Computed values

With r²SCAN+rVV10 shifted to the HSE06 gap, we obtain for Li4Tb3DyTe8 in #166 (remark: 4f levels left out) a calculated absorption edge offset above E_g of 1.26 eV, an E_onset (direct absorption, α = 10/μm) of 2.82 eV, an absorption coefficient at 589 nm from direct transitions of 0.00 per μm and a limiting efficiency of a 0.5-micrometre-thick solar cell based on the direct absorption spectrum of 3.8 %. Calculations on Y2InS in R3m with r²SCAN+rVV10 yield a PDOS(E_F) of yttrium 4d orbitals per eV per atom of Y of 0.75, a PDOS(E_F) of indium 5s orbitals per eV per atom of In of 0.031, a PDOS(E_F) of indium 5p orbitals per eV per atom of In of 0.33 and a PDOS(E_F) of sulfur 3p orbitals per eV per atom of S of 0.037. Calculations on Ca3Mg4Rh4 in #71 with r²SCAN yield a real dielectric function ε_1(633 nm) of -3.9 and an ε_2 at 633 nm of 16. With HISS+SOC, we obtain for Mg2CuGaSe4 in #121 (uniaxial [110] strain of +0.8%) a calculated band gap of 2.60 eV. With r²SCAN+D3(BJ), we obtain for MoTaSe4 in #187 a lowest Γ-point phonon frequency excluding acoustic modes (imaginary reported as negative) of 21.50 1/cm. Calculations on ZnSiN2 in #160 (under 6 GPa pressure) with r²SCAN yield a volume of 10.2 Å3/atom. With HSE06 + SOC, we obtain for electrons as charge carriers in Al5Sb3Te3 in #25 a Seebeck coefficient at room temperature and a carrier concentration of 1e+18 cm⁻³ of -435 uV/K, a Seebeck coefficient at room temperature and a carrier concentration of 1e+19 cm⁻³ of -266 uV/K, a Seebeck coefficient at room temperature and a carrier concentration of 1e+20 cm⁻³ of -140 uV/K and a Seebeck coefficient at room temperature and a carrier concentration of 1e+21 cm⁻³ of -50 uV/K. With PBE0, we obtain for B incorporated on the Be sublattice (B_Be) in wurtzite BeO in #186 (remark: B_Be(-4) can rearrange into a lower defect; B_Be(-4) may not be converged) a (-3/-4) thermodynamic transition level above the valence band edge of 9.09 eV. With r²SCAN+rVV10, we obtain for InSbS3(001) covered by TiAl(101) (remark: this method failed a lab check: work of separation) a work of interfacial separation of 1.96 J m⁻². With r²SCAN, we obtain for NiAgAl2 in #123 an E_form of -0.35 eV/atom. With r²SCAN, we obtain for Ba2ScRhO6 in #225 an interband imaginary permittivity ε″ at 3 eV of 1.1 and an interband imaginary permittivity ε″ at 5 eV of 4.2. With r²SCAN, we obtain for KNa(O2)3 in #2 an elastic modulus c24 of 1.7 GPa, an elastic modulus c25 of 0.1 GPa, an elastic modulus c26 of -7.2 GPa, an elastic modulus c34 of 0.6 GPa, an elastic modulus c35 of 3.1 GPa and an elastic modulus c36 of 3.6 GPa. With r²SCAN, we obtain for BaPd3Si2 in C2/m a real dielectric function ε_1(633 nm) of -6.9 and an ε_2 at 633 nm of 11. Calculations on amorphous aluminum magnesium titanium oxide (Mg/(Al+Mg+Ti) = 0.2, Ti/(Al+Mg+Ti) = 0.1) with r²SCAN+rVV10 (remark: a learned potential made the glass) yield a density of 3.121 g cm⁻³, a Young's modulus E of 135.073 GPa, an avg. CN of cations of 4.592, an average distance between bonded atoms of 1.858 Å and a formation energy relative to the pure elements of -3.186 eV/atom. With r²SCAN, we obtain for YHfSn in #129 an intensity reflection coefficient at 450 nm of 48 %, an intensity reflection coefficient at 550 nm of 48 %, an intensity reflection coefficient at 633 nm of 50 % and an intensity reflection coefficient at 650 nm of 49 %. With GGA-PBEsol, we obtain for Mg3Pt3Zn2 in Immm (+1% biaxial strain in the (001) plane) an electronic DOS in a window of about ±0.2 eV centered on the Fermi energy of 0.260 states/eV per atom, an E(ε) − E(0) of 1.356 meV atom⁻¹ and a mean biaxial stress (tension positive) of 1.431 GPa. With SCAN0, we obtain for LiAg2TaSe4 in #82 a calculated band gap of 2.86 eV. With r²SCAN, we obtain for Sc3Ni7Ga2 in #166 a Sc 3d orbital occupancy per atom of 1.9, a band center ε_3d − E_F of occupied Sc states of -2.28 eV, a Ni 3d orbital occupancy per atom of 8.8, a band center ε_3d − E_F of occupied Ni states of -2.14 eV, a Ga 4s orbital occupancy per atom of 1.2 and a band center ε_4s − E_F of occupied Ga states of -7.36 eV. With r²SCAN + SOC, we obtain for KTlGa2Br8 in #148 a spin splitting ΔE_VB of 0.00 meV, a valence-band spin-splitting coefficient α of 0.00 eV Å, a conduction-band spin splitting Δ_c of 0.00 meV and a conduction-band spin-splitting constant α of 0.00 eV Å. Calculations on LiTlCdBr4 in #11 with r²SCAN+rVV10 yield a shortest Li–Br distance of 2.48 Å, a shortest Cd–Br distance of 2.58 Å and a shortest Tl–Br distance of 3.28 Å. Calculations on Co2Pd3 in #139 with r²SCAN yield a maximum local magnetic moment of 2.23 μB, a saturation magnetization of 0.89 T, an abs(P(E_F)) of 64 % and a min(E_non-FM) − E_FM of 29 meV per magnetic atom. With r²SCAN+rVV10 with HSE06 band edges, we obtain for Mg on Sm's site in CsSmSiS4 in P212121 (in the growth that favours it most) an E_form (E_F at midgap) of 0.35 eV. With r²SCAN, we obtain for chalcopyrite MgSiAs2 in #122 (under 0.5 GPa pressure) (remark: without LO-TO splitting) a highest phonon wavenumber at q = 0 (without LO–TO splitting) of 396 1/cm. With r²SCAN, we obtain for CsLaSiO4 in P21/m a Cs 5p orbital occupancy per atom of 5.9, a mean energy of the filled cesium 5p states measured from the valence band edge of -6.51 eV, a La 5d orbital occupancy per atom of 1.1, a mean energy of the filled lanthanum 5d states measured from the valence band edge of -2.15 eV, a La 4f orbital occupancy per atom of 0.2 and a mean energy of the filled lanthanum 4f states measured from the valence band edge of -1.23 eV. With r²SCAN+rVV10, we obtain for Si(110) covered by hexagonal GaN(11-20), lattice match 3 a work of interfacial separation of 2.31 J m⁻², a shortest interatomic distance across the interface of 1.76 Å and an interface dipole barrier of -0.659 eV. With PBEsol+DMFT, we obtain for NbCo4Ag5 in P4/mmm a long-time d-shell moment in the paramagnet (maximum over sites) of 1.746 μB and a maximum instantaneous local moment of a d shell of 1.904 μB. With r²SCAN+rVV10, we obtain for BaAsS3 in P21/c (at 600 K) a phonon frequency at 50% of cumulative κ_lat (grain size 100 nm) of 29 1/cm and a phonon frequency at 90% of cumulative κ_lat (grain size 100 nm) of 69 1/cm. With r²SCAN+rVV10 shifted to the HSE06 gap, we obtain for Cs3RbAu6S5 in #157 a long-wavelength refractive index of 2.19, an optical permittivity ε_opt of 4.81, an index of refraction at 589 nm of 2.30, an optical birefringence (λ → ∞) of 0.177, a birefringence value (Δn) at λ = 589 nm of 0.212 and a V-number of 14. Calculations on Ag5Zn2Ga2 in P-1 with r²SCAN yield an electric field gradient (EFG) V_zz at zinc nuclei of 1.21 ×10²¹ V/m², an asymmetry parameter η of the Zn EFG tensor of 0.35, a magnitude of e²qQ/h at the Zn site of 3.56 MHz, a highest Zn NQR frequency of 1.04 MHz, an electric field gradient (EFG) V_zz at gallium nuclei of -2.84 ×10²¹ V/m² and an asymmetry parameter η of the Ga EFG tensor of 0.29. With GGA-PBEsol, we obtain for PbMgS2 in #156 a volume of 27.7 Å3/atom. With HSE, we obtain for the complex formed by Ca incorporated on the Zr sublattice and Sc incorporated on the Zr sublattice (Ca_Zr–Sc_Zr) in m-ZrO2 (remark: the host may rearrange around Ca_Zr–Sc_Zr(-1)) a metastable (-1/-2) thermodynamic transition level above the valence band edge of 1.94 eV and a metastable (-1/-2) thermodynamic transition level below the conduction band edge of 3.27 eV. With r²SCAN + SOC, we obtain for CuBO2 in #122 (remark: The undoped crystal's own electrons and holes change the coefficient by 10 μV/K or more up to 10¹⁹ per cm³ at 900 K, and the second set's often at heavier doping and lower temperature too. Those values, of which some even have their sign reversed, hang on the gap, and on giving electrons and holes the same relaxation time. r2SCAN usually makes a gap too narrow. HSE06 gives these bands a gap of 2.85 eV; The holes are so heavy that they may hop rather than move in bands, which the calculation assumes) an intrinsic thermopower at 900 K with a scattering rate proportional to the density of states of -545 uV/K.